Pd3AgH4 (Pbam)
functional: r2SCAN
unit-cell volume: 155.5 Å³
number of atoms in the cell: 16

CrThOsO6 (P312)
functional: r2SCAN+U
unit-cell volume: 114.8 Å³
number of formula units Z: 1
volume per atom: 12.75 Å³

Rh2TeSeBr2 (Cm)
functional: r2SCAN+rVV10
unit-cell volume (Z = 2): 286.8 Å³

Y4In3GaSe2 (Pm)
functional: r2SCAN
unit-cell volume: 251.0 Å³
number of formula units Z: 1

Mg2GeSiO6 (R3)
functional: PBEsol
unit-cell volume (hexagonal axes): 278.9 Å³
number of formula units Z: 3

Y4Pt2N (Pbam)
functional: r2SCAN
unit-cell volume: 317.1 Å³
number of formula units Z: 2

NdYBI8 (C2)
functional: r2SCAN
unit-cell volume: 2176 Å³
number of atoms in the cell: 44

NbTiN2Br2 (P-6m2)
functional: PBEsol
unit-cell volume: 106.1 Å³
number of formula units Z: 1
volume per atom: 17.68 Å³

Ba3SrGe2 (Ibam)
functional: r2SCAN
unit-cell volume (24 atoms): 945.4 Å³

Lu2S3 (R-3c)
functional: r2SCAN+rVV10
unit-cell volume (hexagonal axes): 702.6 Å³
number of atoms in the cell: 30
volume per atom: 23.42 Å³

Gd12Al17Si3O45N3 (P1)
functional: r2SCAN
unit-cell volume (Z = 1): 884.0 Å³

Ta9VO25 (I-4)
functional: r2SCAN
unit-cell volume: 947.8 Å³
number of formula units Z: 2

V2Nb4C3 (P-3m1)
functional: r2SCAN+SOC
unit-cell volume: 117.5 Å³
number of atoms in the cell: 9

KGeAs (P63mc)
functional: r2SCAN+rVV10
unit-cell volume (Z = 2): 160.6 Å³
volume per atom: 26.77 Å³

HfMnB (P-62m)
functional: optB88-vdW
unit-cell volume: 111.1 Å³
number of atoms in the cell: 9

Ba2ScO4 (I4/mmm)
functional: SevenNet-l3i5 (machine-learned potential)
unit-cell volume: 241.1 Å³
number of atoms in the cell: 14
volume per atom: 17.22 Å³